Crystal  Symmetry  Case  Method  Static permittivity, as AMSET was given it  Polar phonon's effective energy [meV]
Ga4SiSb2Se  I-42m  -  phonons at Γ and the response to a field (r2SCAN+rVV10)  15.8  25
Al2SiTe  I-42d  temperature: 600, carriers: electrons, doping: 19  phonons at Γ and the response to a field (r2SCAN+rVV10)  11.9  38
BaTeS3  Pnma  -  phonons at Γ and the response to a field (r2SCAN)  14.4  18